Calculated properties

revPBE+D3 run on rhombohedral BaLiB9O15 in #167 finished: unit cell volume (hexagonal axes) = 1827 Å³, number of formula units Z = 6
r2SCAN meta-GGA run on rhombohedral AsOF in #166 finished: unit cell volume (hexagonal axes, 18 atoms) = 231.2 Å³